First-principles data

We ran r2SCAN+rVV10 shifted to the HSE06 gap on Br3 Ru1 in Pmmn, no. 59 and found that its calculated onset above band gap is 0.23 eV, its onset of direct absorption at 10 per μm is 1.55 eV, its direct absorption at 589 nm is 1.4 per μm and its efficiency of an ideal solar cell 0.5 μm thick by direct absorption is 24.1 %.

When Ni1 Pt2 Rb2 Se4 in Fmmm, no. 69 is calculated with r2SCAN+rVV10 shifted to the HSE06 gap, the calculated onset above band gap is 0.18 eV, the onset of direct absorption at 10 per μm is 2.81 eV, the direct absorption at 589 nm is 4.0 per μm and the efficiency of an ideal solar cell 0.5 μm thick by direct absorption is 24.3 %.

We ran r2SCAN+U shifted to the HSE06 gap on F6 Mn3 O1 in P1, no. 1 and found that its calculated onset above band gap is 0.00 eV, its onset of direct absorption at 10 per μm is 1.60 eV, its direct absorption at 589 nm is 17 per μm and its efficiency of an ideal solar cell 0.5 μm thick by direct absorption is 31.6 %.

When O1 Se1 Te1 in P2_1/m, no. 11 is calculated with r2SCAN+rVV10 shifted to the HSE06 gap, the calculated onset above band gap is 0.24 eV, the onset of direct absorption at 10 per μm is 2.66 eV, the direct absorption at 589 nm is 0.42 per μm and the efficiency of an ideal solar cell 0.5 μm thick by direct absorption is 16.4 %.